DFT results

TaMoCo5Pt (P1) / GGA-PBEsol / unit cell volume (24 atoms) 289.0 Å³ / volume per atom 12.04 Å³
AuCa4N2Pt (Amm2) / r2SCAN meta-GGA / unit cell volume (16 atoms) 308.2 Å³
anti-K2NiF4-type OSb2Sr4 / GGA-PBE / unit cell volume 436.1 Å³ / number of formula units Z 2
Mn2SSe (P-6m2) / GGA-PBEsol / unit cell volume 64.11 Å³ / number of formula units Z 1